Computed values

crystal & space group & functional & remark & result \\
\hline
Zr3GeP & Cmcm & PET-MAD-S 1.6 (machine-learned potential) & doubtful: it relaxed to a cell whose proportions differ from the given one's by over 8%; without LO-TO splitting & ω_max(Γ) 465 1/cm \\
Zn4GaSn & F-43m & r2SCAN & - & D(E_F) 0.33 per eV per atom \\